Q: What does r²SCAN give for SrMgAgSi2 (I-4m2)?
A: The real relative permittivity (n² − k²) at 633 nm is 4.5 and the Im(ε) at 633 nm is 14.

Task: estimate the r²SCAN result for YBi2O4Cl (P4/mmm, no. 123) (600 K).
Answer: median group speed of heat-carrying modes in the direction of poorest heat conduction 1.3 km/s and median phonon lifetime (heat-carrying modes, minimum-κ direction) 12 ps

Q: What does r²SCAN give for the (11-20) surface plane of Ti7Ni3 (P6_3mc, no. 186) (spin polarisation off)?
A: The surface energy σ is 2.01 J m-2.

Task: estimate the r2SCAN+rVV10 result for Imma Zn2SnO4(001) [spinel (100)] on I-4 ZnGa2Te4(100).
Answer: separation work 0.32 J m-2, shortest distance across the interface 2.70 Å and interface dipole 0.39 eV

Task: estimate the r²SCAN result for BaNb2O6 (C2/m).
Answer: phonon cut-off frequency ν_max 882 cm⁻¹, frequency of the highest longitudinal optical (LO) mode at the Γ point 882 cm⁻¹, ⟨ω_ph⟩ 350 cm⁻¹, Debye temperature θ_D from the average phonon frequency 671 K, maximum phonon gap width Δω_max 0 cm⁻¹ and zero-point energy 65.0 meV atom⁻¹

Q: What does r2SCAN+rVV10 give for the (001) surface plane of K2Ag2SnSe4 (P2/c, no. 13)?
A: The surface energy σ is 0.38 J m-2.

Task: estimate the PET-OMat-S (machine-learned potential) result for Ta4AgPd5 (Cmmm, no. 65).
Answer: lowest ω_opt(Γ) (< 0 if imaginary) 65.75 cm⁻¹

Task: estimate the HSE06 result for the (110) surface of CaZn2Sb2 (Amm2) (12.2 Å film) (remark: doubtful: the cells may differ in a second way, such as a distortion that only some of them made, so their differences needn't come from the stated change).
Answer: surface EA 3.54 eV

Task: estimate the LDA result for Zr2Zn3Ge (Pmm2, no. 25).
Answer: calculated bandgap 0.00 eV

Q: What does r2SCAN+U give for CsNaNpF6 (P-31c, no. 163)?
A: The calculated bandgap is 2.99 eV.

Q: What does vdW-DF2 give for Hf substituting for Nb in NbW6Mo (Cmmm) (1 in 4)?
A: The density of electronic states g(E) within roughly 0.4 eV on either side of the Fermi level is 0.445 states/eV per atom.

Task: estimate the r2SCAN, from the optical spectrum result for K5Bi2Sb2 (C2/m, no. 12) (wavelength: 633, thickness: 10).
Answer: intraband plasma frequency 1.17 eV

Task: estimate the r2SCAN+rVV10 result for CsPrZnTe3 (Cmcm, no. 63).
Answer: heat of formation -1.31 eV atom⁻¹

Task: estimate the r2SCAN+rVV10 result for Pnma Co2Si(001) on Fm-3m K2Te(111).
Answer: shortest distance across the interface 2.55 Å and interface dipole 3.28 eV

Q: What does r²SCAN give for Sr2Sc2Si2O (I4/mmm)?
A: The absolute value of the nuclear quadrupole coupling constant of scandium is 8.74 MHz, the highest ν_NQR(Sc) is 1.76 MHz, the electric field gradient V_zz at Si is 0.00 ×10²¹ V/m², the electric field gradient V_zz at O is -0.39 ×10²¹ V/m², the asymmetry parameter of the electric field gradient at O is 0.00 and the absolute value of the nuclear quadrupole coupling constant of oxygen is 0.241 MHz.

Task: estimate the r²SCAN result for Ga3InN4 (R3m, no. 160).
Answer: atomic volume 12.4 Å³/atom

Q: What does HSE06 give for LiInGeO4 (P4_122, no. 91)?
A: The calculated bandgap is 4.34 eV.

Q: What does HSE06 give for electrons in the conduction band of NdOCl (neodymium oxide chloride) (P4/nmm, no. 129)?
A: The Seebeck coefficient S at T = 900 K and doping concentration 1e+18 cm⁻³ is -556 μV/K, the Seebeck coefficient S at T = 900 K and doping concentration 1e+19 cm⁻³ is -360 μV/K, the Seebeck coefficient S at T = 900 K and doping concentration 1e+20 cm⁻³ is -180 μV/K and the Seebeck coefficient S at T = 900 K and doping concentration 1e+21 cm⁻³ is -114 μV/K.

Q: What does r2SCAN with spin–orbit coupling give for electrons in the conduction band of Pd(SO4)2 (C2/m, no. 12) (remark: The undoped crystal's own electrons and holes change the coefficient by 10 μV/K or more up to 10¹⁸ per cm³ at 900 K, and the second set's often at heavier doping and lower temperature too. Those values hang on the gap, and on giving electrons and holes the same relaxation time. r2SCAN usually makes a gap too narrow. HSE06 gives these bands a gap of 2.83 eV)?
A: The (S²σ/τ)_max at T = 300 K is 6.5 ×10¹⁰ W/(m K² s), the (S²σ/τ)_max at T = 600 K is 11 ×10¹⁰ W/(m K² s) and the (S²σ/τ)_max at T = 900 K is 11 ×10¹⁰ W/(m K² s).

Measurements on RbI (Fm-3m) find a formation enthalpy of -328.4 kJ/mol (298 K).
Q: What does r²SCAN give for rock-salt rubidium iodide (Fm-3m, no. 225)?
A: The heat of formation is -1.73 eV atom⁻¹.

Q: What does r2SCAN+rVV10 give for TlSi3As3 (Pbam, no. 55)?
A: The ⟨q_Bader⟩(Tl) is 0.49 e, the ⟨q_Bader⟩(Si) is 0.77 e and the ⟨q_Bader⟩(As) is -0.94 e.

Q: What does SevenNet-0 (machine-learned potential) give for Ni3In2Sn (P6/mmm, no. 191)?
A: The lowest ω_opt(Γ) (< 0 if imaginary) is 47.22 cm⁻¹.

Task: estimate the r²SCAN result for CuZn3W4O16 (P2, no. 3).
Answer: electron effective mass m* 4.10 m0

Q: What does r²SCAN give for ZrNb2AlB8 (P6/mmm)?
A: The calculated bandgap is 0.00 eV.